DFT results

Q: What does DFT-PBE give for hcp Ir (P63/mmc)?
A: The volume of the conventional unit cell is 29.07 Å³ and the number of atoms in the cell is 2.

Task: estimate the HSE06+D3 result for HfTeHI (R3m).
Answer: cell volume V (hexagonal axes) 268.8 Å³, number of formula units Z 3 and volume per atom 22.40 Å³

Q: What does DFT-PBEsol give for Rb2K2AuBr2Cl (P2/m)?
A: The unit-cell volume is 292.1 Å³ and the number of atoms in the cell is 8.

Task: estimate the DFT-PBEsol result for CaSn2Bi2 (P63/mmc).
Answer: cell volume V 362.7 Å³ and number of atoms in the cell 10

Task: estimate the PBE0 result for B2 ScAl.
Answer: cell volume V 37.94 Å³, number of atoms in the cell 2 and volume per atom 18.97 Å³

Q: What does DFT-r2SCAN give for AgCu2 (I4/mmm)?
A: The unit cell volume is 80.78 Å³ and the number of atoms in the cell is 6.

Q: What does vdW-DF2 give for Li2MgZnH6 (R3)?
A: The unit cell volume (hexagonal axes) is 287.1 Å³ and the number of formula units Z is 3.

Q: What does r2SCAN+rVV10 give for PbBi2Te4 (C2/c)?
A: The unit-cell volume is 1015 Å³ and the number of atoms in the cell is 28.

Q: What does PET-MAD-S 1.6 (machine-learned potential) give for CuAgB2H8 (P3m1)?
A: The conventional cell volume (12 atoms) is 112.7 Å³.

Q: What does DFT-PBEsol give for Ba2IrO4 (I4/mmm)?
A: The conventional cell volume (Z = 2) is 209.3 Å³.

Q: What does DFT-r2SCAN give for Eu2OsH6 (Fm-3m)?
A: The conventional cell volume is 422.3 Å³ and the number of formula units Z is 4.

Q: What does DFT-r2SCAN give for La2Pt4Ge3As (P-4m2)?
A: The volume of the unit cell (Z = 1) is 195.9 Å³.